Computed values

formula  space group  system  method  remark  result
AgCuGa2Te2Se2  C2  -  r2SCAN and r2SCAN+rVV10  -  static relative permittivity 12.4
Cs2Ag2ZrTe4  C222  -  r2SCAN and r2SCAN+rVV10  signs depend on the cell's orientation  r41 (electronic contribution) -1.09 pm/V; r52 (electronic contribution) -0.95 pm/V; r63 (electronic contribution) -1.07 pm/V
CaSb  P63/mmc  -  r²SCAN  -  calculated energy gap 0.00 eV
C6H6ClNO2  P21/m  -  r2SCAN+rVV10  -  effective electron mass at 16° to the [10−1] direction 1.3 m0; b-axis electron effective mass 2.0 m0; effective electron mass at 18° to the [101] direction 6.3 m0
ZrRh6Ge3P  P-6m2  -  r²SCAN  -  plasma frequency ω_p 2.99 eV; r.m.s. Fermi speed 3.32 ×10⁵ m/s; ρ_0λ product 19.6 ×10⁻¹⁶ Ω m²; minimum unscreened plasma frequency 2.96 eV; largest principal plasma frequency 3.03 eV; resistivity scaling figure of merit ρλ for the best axis 19.3 ×10⁻¹⁶ Ω m²
K2CoP4O12  Cc  -  r2SCAN+U  -  shear modulus 25.7 GPa; E 63.6 GPa; Poisson's ratio ν 0.23; D_calc 2.88 g/cc; inverse volume compressibility 38.4 GPa; universal anisotropy factor A_U 0.30
MoSeTe/WTeSe bilayer  -  -  r2SCAN+rVV10  -  interlayer binding energy per unit area 17.58 meV/Å^2; interfacial distance 3.733 angstrom; potential step due to the interface dipole -0.083 eV
crystalline Hf3ScN4 on HfO2  -  -  r²SCAN  a learned potential made the glass  work function of the separated electrode 2.637 eV; work per unit area to separate the interface without relaxation 2.608 J m-2
AgGeF6  P-1  -  r²SCAN  -  C11 64.6 GPa; C12 5.1 GPa; C13 28.4 GPa; C22 43.5 GPa; C23 22.0 GPa; C33 69.1 GPa
MgNb3O8  Cm  -  PBEsol+U  signs depend on the cell's orientation  piezoelectric strain tensor component d31 1.0 pC/N; piezoelectric strain tensor component d32 -1.3 pC/N; piezoelectric strain tensor component d33 -0.6 pC/N; piezoelectric strain tensor component d35 -3.0 pC/N
CuCrAs2Se6  C2  -  r2SCAN+rVV10  -  energy barrier for interlayer sliding 1.65 meV/Å^2; sliding barrier ΔE_slide (larger value if there are two inequivalent gaps) 1.65 meV/Å^2
La3ScZn4  P4/mmm  -  r²SCAN  -  optical reflectivity R at 450 nm 63 %; optical reflectivity R at 550 nm 58 %; optical reflectivity R at 633 nm 61 %; optical reflectivity R at 650 nm 61 %
Sc2HfFe  Pnma  -  r²SCAN  -  ρ × λ (worst axis) 44.5 ×10⁻¹⁶ Ω m²
NaCd3  Fm-3m  -  r2SCAN+rVV10  -  D_calc 6.94 g/cc; decomposition energy (negative if stable) 38 meV per atom; cohesive energy 1.35 eV per atom; electronic DOS g(E_F) 0.28 per eV per atom
Hf4TiS10  P-3m1  neutral S vacancy (site 2 of 5), 45-atom cell  PBEsol+DMFT  -  highest long-lived on-site d-electron moment in the paramagnetic (PM) phase 0.384 μ_B; instantaneous d-shell moment (maximum over sites) 1.487 μ_B
K2Mn2CrO6  C2  -  HSE  -  calculated energy gap 2.52 eV
stannite copper magnesium tin selenide  -  -  r²SCAN  -  in-plane (ab) electron effective mass 0.087 m0; effective mass of electrons along the crystallographic c axis 0.080 m0
diamond cubic Si  Fd-3m  Sn on Si's site next to interstitial Cl  HSE  Sn_Si–Cl_i(+1) is lower with its parts further apart  charge-state transition level (+/0) referenced to the VBM 1.07 eV; charge-state transition level (+/0) under the CBM 0.07 eV
SrCa5Zn4  P4/mmm  -  r²SCAN  -  ε_1 at 633 nm -6.8; imaginary part of the dielectric function at 633 nm 6.2
Pb2NpTeO8  P21/c  -  r²SCAN  -  Pb 6s orbital occupancy per atom 1.9; occupied Pb 6s band center relative to the valence band maximum -5.40 eV; Pb 6p orbital occupancy per atom 0.9; occupied Pb 6p band center relative to the valence band maximum -3.10 eV; Np 6d orbital occupancy per atom 1.7; occupied Np 6d band center relative to the valence band maximum -3.96 eV
YSc2Zr  Amm2  -  r²SCAN  -  ε″ (interband, 3 eV) 11; ε″ (interband, 5 eV) 4.8
MgTi3N  Pm-3m  -  PBEsol+DMFT  -  highest long-lived on-site d-electron moment in the paramagnetic (PM) phase 0.177 μ_B; instantaneous d-shell moment (maximum over sites) 1.656 μ_B; quasiparticle mass renormalisation 1.275
(100)-oriented C21H13CdNO4 surface  P-1  top layer H (out of C2H), then 2 C (out of C2H) and C2OH, from the bulk band edges  r2SCAN+rVV10  -  surface electron affinity χ 3.37 eV
TlIn2PaCl8  P2/m  -  r2SCAN+rVV10  -  Pa–Cl nearest-neighbor distance 2.53 angstrom; In–Cl nearest-neighbor distance 2.80 angstrom; Tl–Cl nearest-neighbor distance 3.18 angstrom
InGaZnO4  -  neutral O vacancy (on the site with bonds of Zn 1.98, In 2.15, In 2.17, In 2.17 Å), ordered crystalline, charge 0  HSE  this method missed its lab check  formation energy referenced to half an isolated O2 molecule 4.17 eV
ordered ScIn0.2Ga0.8  P4/mmm  -  r²SCAN  -  cell volume per atom 19.4 A^3/atom
Ca5CrN5  C2/m  -  r²SCAN  -  cell volume per atom 18.0 A^3/atom
rock-salt beryllium telluride  -  -  RPA@r2SCAN  -  E − E_ZB 605.4 meV per atom
CrNi6Pd  P4/mmm  -  r²SCAN  -  saturation magnetisation μ_0M_s 0.43 T; P(E_F) -49 %
Y2NiPd  P21/m  -  r²SCAN  -  Pd quadrupolar coupling constant C_Q (absolute value) 116 MHz; highest NQR transition frequency for Pd 34.4 MHz
Mn3O5(OH)  Cm  -  r²SCAN  -  bulk modulus 153 GPa
MgZnCd2Te4  Cm  -  PET-MAD-S 1.6+D3(BJ) (machine-learned potential)  -  v_t (polycrystal) 1.693 km s⁻¹; Debye temperature from elastic constants 177.5 K